r2SCAN run on TiNiPdSn (F-43m) finished: energy above hull = 102 meV/atom, cohesive energy = 4.65 eV/atom, states at Fermi level = 0.58 per eV per atom, unenhanced Sommerfeld coefficient = 5.52 mJ/(mol K²), density = 8.98 g/cm³, formation energy with spin-orbit coupling = -0.472 eV/atom
r2SCAN run on CrFe (P4/nmm) finished: energy above hull = 211 meV/atom, cohesive energy = 3.87 eV/atom, states at Fermi level = 0.60 per eV per atom, unenhanced Sommerfeld coefficient = 2.82 mJ/(mol K²), density = 7.28 g/cm³